First-principles data

Formula; Space group; Theory; Remark; Result
CuBa2; C2/m; r2SCAN+rVV10; metallic, and in good metals electrons carry most of the heat; "θD 110 K; minimum lattice thermal conductivity 0.20 W m-1 K-1"
phenacite-type MoLi2O4; -; B3LYP; -; θD 365 K